{"formula": "WTiCAl", "sg": "R3m, #160", "xc": "DFT-PBE", "volume of the unit cell (hexagonal axes) [Å³]": 164.8, "number of atoms in the cell": 12}
{"formula": "Na4Ba3Ge2N6", "sg": "C2/m, #12", "xc": "DFT-r2SCAN", "volume of the unit cell [Å³]": 496.8, "number of atoms in the cell": 30}
{"formula": "Ta2CuBe3", "sg": "R-3m, #166", "xc": "DFT-r2SCAN", "volume of the unit cell (hexagonal axes) [Å³]": 214.7, "number of atoms in the cell": 18}
{"formula": "Cr9Si2O15(CH3)2(BO3)", "sg": "P-3, #147", "xc": "r2SCAN+U+rVV10", "volume of the unit cell (Z = 2) [Å³]": 785.1}
{"formula": "Fr2RbTlCl6", "sg": "Fm-3m, #225", "xc": "r2SCAN+rVV10", "volume of the unit cell [Å³]": 1416, "number of atoms in the cell": 40}
{"formula": "TaNbN2", "sg": "Pmm2", "xc": "DFT-PBEsol", "volume of the unit cell [Å³]": 42.61, "number of atoms in the cell": 4}
{"formula": "Ho2PtAl3", "sg": "R-3m", "xc": "DFT-r2SCAN", "volume of the unit cell (hexagonal axes) [Å³]": 341.1, "number of formula units Z": 3}
{"formula": "Ga5P2As3", "sg": "R3m, #160", "xc": "DFT (LDA)", "volume of the unit cell (hexagonal axes, 30 atoms) [Å³]": 642.5}